We ran HSE on Pb₂Bi₂STe₄ (space group R3m) and found that its calculated smallest direct gap is 0.552 eV.
We ran r2SCAN+rVV10 on amorphous 65.6ZnO–25.1SnO₂–9.3In₂O₃ (mol%) (remark: a learned potential made the glass) and found that its harmonic heat capacity (100 K) is 0.198 J/(g K), its harmonic heat capacity (150 K) is 0.283 J/(g K), its harmonic heat capacity (200 K) is 0.347 J/(g K), its harmonic heat capacity (250 K) is 0.394 J/(g K), its harmonic heat capacity (300 K) is 0.427 J/(g K) and its harmonic heat capacity (400 K) is 0.469 J/(g K).
When InAl₄P₃As₂ (space group Imm2) is calculated with LDA (remark: doubtful), the mean electron effective mass is 0.33 m_e.
When Rb₂PbTh₂Te₆ (space group C2/m) is calculated with r2SCAN+rVV10, the electron mass (at 5° from [101]) is 1.0 m_e, the electron mass (along b) is 1.6 m_e and the electron mass (at 2° from [10−1]) is 2.1 m_e.
We ran r²SCAN on Ca₂ZrTiO₆ (space group P2₁/c) (temp. 300 K) and found that its lattice thermal conductivity (a) is 4.3 W/(m K), its lattice thermal conductivity (b) is 4.2 W/(m K) and its lattice thermal conductivity (c) is 4.2 W/(m K).
When Tl₂LaAcS₄ (space group P2/m) is calculated with r2SCAN+rVV10, the field gradient Vzz (La) is 5.49 ×10²¹ V/m², the field gradient's asymmetry (La) is 0.14, the quadrupole coupling size (La) is 27.3 MHz, the highest NQR line (La) is 5.84 MHz, the field gradient Vzz (Ac) is 14.9 ×10²¹ V/m² and the field gradient's asymmetry (Ac) is 0.24.
We ran Boltzmann equation in r2SCAN+rVV10 on Ba₂ZnSe₃ (space group Pnma) and found that its share of the lattice thermal conductivity that is tunnelling between modes at 300 K by the Boltzmann equation in r2SCAN is 9.93 %, its ratio of the best direction's lattice thermal conductivity to the worst's at 300 K by the Boltzmann equation in r2SCAN is 1.79, its lattice thermal conductivity in its worst direction at 300 K by the Boltzmann equation in r2SCAN is 1.20 W/(m K), its mean width of the phonons, as a share of their frequency, at 300 K by the Boltzmann equation in r2SCAN is 1.72 % and its mean lattice thermal conductivity at 300 K by the Boltzmann equation in r2SCAN is 1.52 W/(m K).
We ran B3PW91 on TlAgS (space group P6̄m2) and found that its calculated smallest direct gap is 1.175 eV.